Computed values

- TiMnCu₄Zn₂ (P4/mmm): DFT-r2SCAN modulus of rigidity 49.7 GPa, elastic modulus 133 GPa, Poisson's ratio σ 0.33, density 7.81 g/cm^3, modulus of hydrostatic compression 132 GPa, universal anisotropy index A^U 5.5
- Mg₃₂TeSe₂₅S₆ (R3m): DFT-r2SCAN modulus of rigidity 47 GPa, elastic modulus 115 GPa
- V₆SiP (Pm3̄): DFT-r2SCAN modulus of rigidity 104 GPa, elastic modulus 268 GPa, Poisson's ratio σ 0.29, density 6.06 g/cm^3, modulus of hydrostatic compression 215 GPa, universal anisotropy index A^U 0.01
- SrYAgIn (F-43m): DFT-r2SCAN modulus of rigidity 16.3 GPa, elastic modulus 44.0 GPa, Poisson's ratio σ 0.35, density 5.91 g/cm^3, modulus of hydrostatic compression 47.6 GPa, universal anisotropy index A^U 3.4
- Er₅CuS₄ (C2/m): r2SCAN+rVV10 modulus of rigidity 56 GPa, elastic modulus 141 GPa
- Ba8Ga7 (P213): DFT-r2SCAN modulus of rigidity 12.9 GPa, elastic modulus 32.6 GPa, Poisson's ratio σ 0.27, density 4.78 g/cm^3, modulus of hydrostatic compression 23.4 GPa, universal anisotropy index A^U 0.00
- Mg₃Zn₈Ga (R3m): DFT-r2SCAN modulus of rigidity 21.7 GPa, elastic modulus 59.3 GPa, Poisson's ratio σ 0.36, density 5.74 g/cm^3, modulus of hydrostatic compression 72.6 GPa, universal anisotropy index A^U 1.2
- MnN₂Se₂ (C2/m): r2SCAN+rVV10 modulus of rigidity 11.0 GPa, elastic modulus 27.0 GPa, Poisson's ratio σ 0.23, density 3.80 g/cm^3, modulus of hydrostatic compression 12.2 GPa, universal anisotropy index A^U 6.9
- CuAlGe₂S₆ (C2/c): DFT-r2SCAN modulus of rigidity 17.5 GPa, elastic modulus 43.3 GPa, Poisson's ratio σ 0.23, density 3.21 g/cm^3, modulus of hydrostatic compression 25.3 GPa, universal anisotropy index A^U 2.2
- CaRhIrGa₂ (P4/nmm): DFT-r2SCAN modulus of rigidity 31.5 GPa, elastic modulus 87.3 GPa, Poisson's ratio σ 0.38, density 8.70 g/cm^3, modulus of hydrostatic compression 124 GPa, universal anisotropy index A^U 0.22
- RbEu(SO₄)₂ (C2/c): DFT-r2SCAN modulus of rigidity 18.2 GPa, elastic modulus 46.2 GPa, Poisson's ratio σ 0.27, density 4.20 g/cm^3, modulus of hydrostatic compression 31.8 GPa, universal anisotropy index A^U 1.4
- NdAu₂Al₂ (P4/nmm): DFT-r2SCAN modulus of rigidity 43.3 GPa, elastic modulus 115 GPa, Poisson's ratio σ 0.32, density 9.75 g/cm^3, modulus of hydrostatic compression 109 GPa, universal anisotropy index A^U 0.29